First-principles data

Compound & Space group & Method & Density [g/cc] & Signed distance to the hull of all other phases (positive above) [meV per atom] & Energy of cohesion [eV/atom] \\
\hline
KTaN$_{2}$ & R-3m, no. 166 & DFT-PBE & 7.40 & 134 & 5.68 \\